Computed values

K2Au3BH4 (#143)
functional: r²SCAN+rVV10
unit cell volume (Z = 1): 184.1 Å³

NaLaZr2O6 (#123)
functional: PBE
unit cell volume: 141.2 Å³
number of formula units Z: 1